DFT results

Formula, Space group, Functional, Result
Sr10Mg5W3Mo2O30, I4/m, r2SCAN with spin–orbit coupling, valence spin splitting 0.00 meV; valence spin splitting coefficient α 0.00 eV Å; conduction spin splitting 0.00 meV; conduction spin splitting coefficient α 0.00 eV Å
monoclinic CdCs2I4, #11, r2SCAN with spin–orbit coupling, valence spin splitting 0.00 meV; valence spin splitting coefficient α 0.00 eV Å; conduction spin splitting 0.00 meV; conduction spin splitting coefficient α 0.00 eV Å
GaZrBr5, C2/c, r2SCAN with spin–orbit coupling, valence spin splitting 0.00 meV; valence spin splitting coefficient α 0.00 eV Å; conduction spin splitting 0.00 meV; conduction spin splitting coefficient α 0.00 eV Å
wurtzite BP, #186, r2SCAN with spin–orbit coupling, valence spin splitting 0.00 meV; conduction spin splitting 0.00 meV